First-principles data

| compound | symmetry | system | functional | remark | result |
|---|---|---|---|---|---|
| K2Zr(BO3)2 | R-3m, no. 166 | Nd-for-K substitution, optimal growth conditions for forming the defect | r²SCAN with HSE06 band edges | further charges may be stable | formation energy with Fermi level at valence band top (charge +2) -5.71 eV; formation energy with Fermi level at valence band top (charge +1) -1.40 eV; formation energy with Fermi level at valence band top (charge 0) 3.21 eV |
| ordered Hg0.25Cd0.75Se | P-43m, no. 215 | neutral missing Cd atom, Cd-rich regime | r²SCAN+rVV10 | - | change of net moment 0.0 μB |
| Y6Pt3Al2Ga | C2, no. 5 | - | DFT-HSE06 | - | volume 23 Å³ per atom |
| LaPt2GaAl | P4/nmm, no. 129 | - | DFT-r2SCAN | elastically unstable | density 10.6 g/cm³ |
| CrAsO4 | Cmmm | - | r²SCAN+U | - | shear modulus 138 GPa; Young's modulus 347 GPa; Poisson ratio 0.26; density 5.55 g/cm³; hydrostatic bulk modulus 236 GPa; universal anisotropy index 1.8 |
| Cs3AgMoWO8 | P3m1 | on the lattice of Cs3NaMoWO8 | DFT-r2SCAN | - | lowest optical phonon at the zone centre (negative if imaginary) 32.13 cm⁻¹ |
| Sr2Zr7O16 | R-3, no. 148 | O vacancy hopping, ion charge: -2, path: the easiest | r²SCAN on a learned potential's paths | - | migration barrier 1.37 eV |
| KLa2CuS4 | Cmcm | - | r²SCAN+rVV10 | - | calculated band gap 1.3 eV |
| YVI5 | P2/c, no. 13 | - | r²SCAN+U+rVV10 | the magnetic order is undecided | largest atomic moment 2.71 μB; magnetisation 0.13 T; lead of parallel spins over the best other order 0.0 meV per magnetic atom |
| Zr7Bi | Fm-3m | - | DFT-r2SCAN | - | elastic constant (C11) 119 GPa; elastic constant (C12) 83.9 GPa; elastic constant (C44) 58.0 GPa |
| Tl2GeAs2S6 | P-3, no. 147 | - | r²SCAN+rVV10 shifted to the HSE06 gap | - | calculated onset above band gap 0.16 eV; onset of direct absorption at 10 per μm 2.05 eV; direct absorption at 589 nm 12 per μm; efficiency of an ideal solar cell 0.5 μm thick by direct absorption 27.1 % |
| melt-quenched amorphous InGaZnO₄ | - | Cl in an interstitial position (Clᵢ), mean over sites | DFT-HSE06 | this method missed its lab check; a learned potential made the glass; only 1 of 6 sites gave a value | vertical level above valence band (charge 0 to +1) -0.26 eV; vertical level below conduction band (charge 0 to +1) 3.03 eV |
| BaCuCmS3 | Cmcm, no. 63 | - | DFT-HSE06 | - | calculated least direct gap 2.35 eV; calculated band gap with spin-orbit coupling 2.09 eV |
| SrAl2O4 | P21/c | - | DFT-r2SCAN | - | bulk modulus 92 GPa |
| NiIr2O6 | P4_2/mnm, no. 136 | - | DFT (LDA) | - | magnetic moment 0.0 μB per atom |
| Ba2Sr4N3I3 | P-3m1, no. 164 | - | r²SCAN+rVV10 | - | hole mass (in the ab plane) 7.0 m_e |